crystal & symmetry & method & ΔE$_{hull}$ [meV atom⁻¹] & cohesive energy per atom [eV atom⁻¹] & density ρ [g cm⁻³] \\
\hline
MoLa$_2$N$_4$ & P2$_1$/c, no. 14 & r2SCAN & 0.0 & 6.03 & 6.34 \\